Simulation summary

According to PET-MAD-S 1.6 (machine-learned potential), monoclinic RbBiO2 (rubidium bismuth oxide) (space group C2/c) has a conventional cell volume of 341.0 Å³, a number of formula units Z of 4 and a volume per atom of 21.31 Å³.

At the r²SCAN level, hexagonal CaAuBi intermetallic (space group P63mc) shows a conventional cell volume of 157.1 Å³, a number of formula units Z of 2 and a volume per atom of 26.19 Å³.

According to optB86b-vdW, α-NbPd3 has a conventional cell volume (Z = 2) of 122.6 Å³ and a volume per atom of 15.32 Å³.

At the HSE level, monoclinic Sc2InAlN4 (scandium indium aluminum nitride) (space group P2/m) shows a conventional cell volume of 87.40 Å³ and a number of atoms in the cell of 8.

At the r²SCAN level, cubic perovskite rubidium calcium trifluoride shows a conventional cell volume of 87.95 Å³, a number of formula units Z of 1 and a volume per atom of 17.59 Å³.

According to r²SCAN, rhombohedral Mg2Be2As3 (magnesium beryllium arsenide) (space group R-3m) has a conventional cell volume (hexagonal axes, 21 atoms) of 362.0 Å³.

According to r²SCAN, Sr3YScAs4 (space group P21/m) has a conventional cell volume (18 atoms) of 532.4 Å³ and a volume per atom of 29.58 Å³.

At the GGA-PBEsol level, TlInAl2Po4 (space group I422) shows a conventional cell volume (Z = 2) of 498.1 Å³ and a volume per atom of 31.13 Å³.

According to AM05, orthorhombic KAuH2 (potassium gold hydride) (space group Immm) has a conventional cell volume of 306.0 Å³, a number of formula units Z of 4 and a volume per atom of 19.13 Å³.

According to LDA, trigonal WHfZrO6 (tungsten hafnium zirconium oxide) (space group P312) has a conventional cell volume (Z = 1) of 102.8 Å³ and a volume per atom of 11.42 Å³.

At the r²SCAN level, monoclinic Cu2In2SiGeSe8 (space group C2) shows a conventional cell volume of 713.1 Å³ and a number of atoms in the cell of 28.

According to LDA, tetragonal GeVCSn (space group P-4m2) has a conventional cell volume of 137.7 Å³ and a number of atoms in the cell of 8.

According to r²SCANh, monoclinic Ag16Be7NiGe8S32 (space group C2) has a conventional cell volume of 2543 Å³, a number of formula units Z of 2 and a volume per atom of 19.87 Å³.

At the PET-MAD-S 1.6 (machine-learned potential) level, AlN (aluminium nitride) shows a conventional cell volume (Z = 2) of 41.62 Å³.

According to r²SCAN, Ru4Al3B2 (space group P4/mmm) has a conventional cell volume (18 atoms) of 210.6 Å³.

At the PET-MAD-S 1.6 (machine-learned potential) level, SrSn4 (space group Cmcm) shows a conventional cell volume of 580.7 Å³, a number of formula units Z of 4 and a volume per atom of 29.03 Å³.

At the r²SCAN level, NbGa (space group I41/amd) shows a conventional cell volume of 263.9 Å³, a number of formula units Z of 8 and a volume per atom of 16.50 Å³.

According to HSE, orthorhombic LiRhTiO4 (lithium rhodium titanium oxide) (space group Imma) has a conventional cell volume of 294.8 Å³ and a number of formula units Z of 4.

According to r²SCAN, tetragonal RhIn3 intermetallic (space group P42/mnm) has a conventional cell volume (16 atoms) of 355.0 Å³ and a volume per atom of 22.19 Å³.

At the r²SCAN+rVV10 level, hexagonal PbReO4Cl (space group P63/m) shows a conventional cell volume (Z = 6) of 763.6 Å³.

According to MACE-MPA-0 (machine-learned potential), orthorhombic CdZn3Te2Se2 (space group Pmm2) has a conventional cell volume of 225.9 Å³ and a number of formula units Z of 1.

According to r²SCAN, Ca2La4CoNi3 (space group Cm) has a conventional cell volume (20 atoms) of 530.8 Å³.

At the r²SCAN+rVV10 level, triclinic Bi3O4 (bismuth oxide) (space group P-1) shows a conventional cell volume (Z = 4) of 484.4 Å³ and a volume per atom of 17.30 Å³.

At the BEEF-vdW level, K2CuGa3Se6 (space group C2/c) shows a conventional cell volume of 2684 Å³, a number of atoms in the cell of 96 and a volume per atom of 27.96 Å³.